AgPbSnSbTe4 [Pmmm], (001) surface / r2SCAN / surface energy: 0.21 J m⁻²
amorphous Hf$_{0.59}$La$_{0.3}$Ba$_{0.11}$O$_x$ / r2SCAN+rVV10 (remark: a learned potential made the glass) / material density: 7.927 g/cc / tensile modulus: 112.960 GPa / ⟨CN_cation⟩: 6.575 / mean bond distance: 2.318 angstrom / ΔE$_{form}$: -3.719 eV atom⁻¹
LiVF$_6$(100) slab [C2/m], 11.3 Å thick / EV93 / surface ionisation energy: 9.30 eV
LaNiRuP$_2$ [I$\bar{4}$m2] / r2SCAN / T$_{MF}$: 99 K / paramagnetic Curie temperature θ$_p$: 99 K / magnon energy bandwidth: 142 meV
BaSrCoF$_6$ [P$\bar{3}$1c] / HSE06 / high-frequency relative permittivity: 2.07 / index of refraction (n): 1.44 / optical anisotropy Δn: 0.026 / reflectance in the transparent region below the gap: 0.032 / electronic dipole polarizability: 10.2 Å³ per formula unit
fluorite-type platinum dialuminide, uniaxial strain ∥ [111]: +1.2% / r2SCAN / wavenumber of the lowest-lying optical phonon at the Brillouin zone centre (negative if imaginary): 232.0 1/cm
Tb$_2$Al$_3$Si$_2$(001) slab [C2/m], terminated by a half-occupied layer of Al over Al and Tb / r2SCAN / surface relaxation Δz of the outer Al atoms (relative to the slab center, outward positive): -0.07 angstrom
Rb$_2$YSbS$_4$ [R$\bar{3}$m] / vdW-DF3-opt2 / volume per atom: 27.0 Å^3/atom